Ca2In2Ga (C2/m) by DFT (r2SCAN) => G 27.7 GPa, Young's modulus 68.5 GPa, Poisson's ratio ν 0.24, density 4.70 g/cm^3, bulk modulus 43.4 GPa, universal anisotropy index (5G_V/GR + KV/KR − 6) 0.38
CsHgCl3 (No. 145) by r2SCAN+rVV10 => G 8.2 GPa, Young's modulus 21.3 GPa, Poisson's ratio ν 0.30, density 4.74 g/cm^3, bulk modulus 17.8 GPa, universal anisotropy index (5G_V/GR + KV/KR − 6) 0.75
LiNb3O8 (C2/c) by DFT (r2SCAN) => G 58.9 GPa, Young's modulus 149 GPa, Poisson's ratio ν 0.27, density 4.98 g/cm^3, bulk modulus 105 GPa, universal anisotropy index (5G_V/GR + KV/KR − 6) 0.27
TaNi9Ga2 (P4/mmm) by DFT (r2SCAN) => G 100 GPa, Young's modulus 260 GPa, Poisson's ratio ν 0.30, density 10.3 g/cm^3, bulk modulus 216 GPa, universal anisotropy index (5G_V/GR + KV/KR − 6) 0.72
La3Mg7Zn4 (No. 12) by DFT (r2SCAN) => G 21.2 GPa, Young's modulus 55.2 GPa, Poisson's ratio ν 0.30, density 4.24 g/cm^3, bulk modulus 46.4 GPa, universal anisotropy index (5G_V/GR + KV/KR − 6) 1.1
BaSrTa2O6 (Fm-3m) by DFT (r2SCAN) => G 96 GPa, Young's modulus 248 GPa
Ni7Ir (No. 225) by DFT (PBEsol) => G 110 GPa, Young's modulus 286 GPa
Ca2CrSbO6 (P21/c) by r2SCAN+U => G 99.4 GPa, Young's modulus 251 GPa, Poisson's ratio ν 0.26, density 5.06 g/cm^3, bulk modulus 176 GPa, universal anisotropy index (5G_V/GR + KV/KR − 6) 0.06
HfPtGa (P-62m) by DFT (r2SCAN) => G 83.7 GPa, Young's modulus 217 GPa, Poisson's ratio ν 0.30, density 14.2 g/cm^3, bulk modulus 178 GPa, universal anisotropy index (5G_V/GR + KV/KR − 6) 0.21
Y2MgAu2 (No. 127) by DFT (r2SCAN) => G 20.6 GPa, Young's modulus 56.9 GPa, Poisson's ratio ν 0.38, density 8.37 g/cm^3, bulk modulus 80.6 GPa, universal anisotropy index (5G_V/GR + KV/KR − 6) 0.40
BaPd2Sb (No. 59) by r2SCAN+rVV10 => G 19.9 GPa, Young's modulus 53.4 GPa, Poisson's ratio ν 0.34, density 7.76 g/cm^3, bulk modulus 56.0 GPa, universal anisotropy index (5G_V/GR + KV/KR − 6) 1.3
ScCo2GeC (No. 63) by DFT (r2SCAN) => G 75.5 GPa, Young's modulus 199 GPa, Poisson's ratio ν 0.32, density 6.59 g/cm^3, bulk modulus 180 GPa, universal anisotropy index (5G_V/GR + KV/KR − 6) 0.44
KTlSiSe3 (No. 12) by DFT (r2SCAN) => G 5 GPa, Young's modulus 15 GPa
SrCo2Rh3 (No. 191) by DFT (r2SCAN) => G 60 GPa, Young's modulus 156 GPa
YCuSi (No. 194) by DFT (r2SCAN) => G 61 GPa, Young's modulus 153 GPa
Cu3TeS (No. 11) by r2SCAN+rVV10 => G 16.2 GPa, Young's modulus 44.1 GPa, Poisson's ratio ν 0.36, density 6.43 g/cm^3, bulk modulus 50.1 GPa
CuCo(SO4)2 (No. 14) by r2SCAN+U => G 38.6 GPa, Young's modulus 97.5 GPa, Poisson's ratio ν 0.26, density 3.79 g/cm^3, bulk modulus 58.1 GPa, universal anisotropy index (5G_V/GR + KV/KR − 6) 1.1
CaCu(CO3)2 (No. 2) by DFT (r2SCAN) => G 36.6 GPa, Young's modulus 95.6 GPa, Poisson's ratio ν 0.31, density 3.43 g/cm^3, bulk modulus 71.5 GPa, universal anisotropy index (5G_V/GR + KV/KR − 6) 2.4
Sr3ZnAl4 (Pmmn) by DFT (r2SCAN) => G 23 GPa, Young's modulus 58 GPa
Sc5Co4Ir (No. 123) by DFT (r2SCAN) => G 71.0 GPa, Young's modulus 176 GPa, Poisson's ratio ν 0.24, density 6.91 g/cm^3, bulk modulus 114 GPa, universal anisotropy index (5G_V/GR + KV/KR − 6) 0.08
La8PtSe4S3 (R-3m) by r2SCAN+rVV10 => G 38.7 GPa, Young's modulus 99.3 GPa, Poisson's ratio ν 0.28, density 6.58 g/cm^3, bulk modulus 76.5 GPa, universal anisotropy index (5G_V/GR + KV/KR − 6) 1.3
LaPdSb3 (Pbcm) by r2SCAN+rVV10 => G 37.3 GPa, Young's modulus 95.9 GPa, Poisson's ratio ν 0.29, density 7.79 g/cm^3, bulk modulus 74.3 GPa, universal anisotropy index (5G_V/GR + KV/KR − 6) 0.13
Sb4Te2S (R-3m) by r2SCAN+rVV10 => G 20 GPa, Young's modulus 49 GPa
NiPt2Zn (No. 123) by DFT (r2SCAN) => G 78.4 GPa, Young's modulus 210 GPa, Poisson's ratio ν 0.34, density 15.7 g/cm^3, bulk modulus 213 GPa, universal anisotropy index (5G_V/GR + KV/KR − 6) 0.94
Ca8Mg2Ga (C2/m) by DFT (r2SCAN) => G 10.6 GPa, Young's modulus 27.5 GPa, Poisson's ratio ν 0.30, density 1.88 g/cm^3, bulk modulus 22.5 GPa, universal anisotropy index (5G_V/GR + KV/KR − 6) 0.81
Y2CrMnSi2C (No. 8) by DFT (r2SCAN) => G 78.9 GPa, Young's modulus 189 GPa, Poisson's ratio ν 0.20, density 5.07 g/cm^3, bulk modulus 104 GPa, universal anisotropy index (5G_V/GR + KV/KR − 6) 0.33
filled skutterudite ThRu4P12 by DFT (r2SCAN) => G 128 GPa, Young's modulus 310 GPa, Poisson's ratio ν 0.21, density 6.36 g/cm^3, bulk modulus 178 GPa, universal anisotropy index (5G_V/GR + KV/KR − 6) 0.00
Ca2Y3N4 (No. 166) by DFT (r2SCAN) => G 33 GPa, Young's modulus 87 GPa
Ca2HfS4 (No. 65) by DFT (r2SCAN) => G 33.6 GPa, Young's modulus 81.9 GPa, Poisson's ratio ν 0.22, density 3.69 g/cm^3, bulk modulus 48.1 GPa, universal anisotropy index (5G_V/GR + KV/KR − 6) 0.23
TmRuB2 (Pnma) by DFT (r2SCAN) => G 122 GPa, Young's modulus 305 GPa, Poisson's ratio ν 0.25, density 10.1 g/cm^3, bulk modulus 202 GPa, universal anisotropy index (5G_V/GR + KV/KR − 6) 0.18
MgAs2 (No. 14) by r2SCAN+rVV10 => G 18 GPa, Young's modulus 47 GPa
BeSiP2 (No. 122) by DFT (r2SCAN) => G 76.4 GPa, Young's modulus 183 GPa, Poisson's ratio ν 0.20, density 2.46 g/cm^3, bulk modulus 99.8 GPa, universal anisotropy index (5G_V/GR + KV/KR − 6) 0.27